## C14H16F2O2 (P-1, triclinic)
r²SCAN+rVV10 results
number of 2p electrons per carbon atom in filled states: 2.8
normalized first moment of the occupied C 2p projected density of states about the VBM: -4.51 eV
number of 1s electrons per hydrogen atom in filled states: 0.7
normalized first moment of the occupied H 1s projected density of states about the VBM: -5.10 eV
number of 2p electrons per oxygen atom in filled states: 4.5
normalized first moment of the occupied O 2p projected density of states about the VBM: -3.66 eV

## Hf3V4P4 (Immm, orthorhombic)
DFT (r2SCAN) results
number of 5d electrons per hafnium atom in filled states: 3.2
DOS-weighted average of E − EF over occupied Hf 5d states: -3.16 eV
number of 3d electrons per vanadium atom in filled states: 4.1
DOS-weighted average of E − EF over occupied V 3d states: -2.08 eV
number of 3p electrons per phosphorus atom in filled states: 3.7
DOS-weighted average of E − EF over occupied P 3p states: -4.87 eV